| Crystal | Symmetry | Case | Method | Thermopower at 600 K for a doping level of 1e+18 cm⁻³ [μV/K] | Thermopower at 600 K for a doping level of 1e+19 cm⁻³ [μV/K] | Thermopower at 600 K for a doping level of 1e+20 cm⁻³ [μV/K] | Thermopower at 600 K for a doping level of 1e+21 cm⁻³ [μV/K] |
|---|---|---|---|---|---|---|---|
| Na2GeS3 | P2_1/c | mobile electrons | HSE06+SOC | -524 | -332 | -179 | -80 |